With r2SCAN+rVV10, we obtain for Ba8Pt3Au intermetallic (space group R-3m, No. 166) a total DOS at the Fermi energy calculated with SOC of 0.67 per eV per atom.
Calculations on DySb (space group Fm-3m) with r2SCAN+rVV10 yield a total DOS at the Fermi energy calculated with SOC of 0.12 per eV per atom.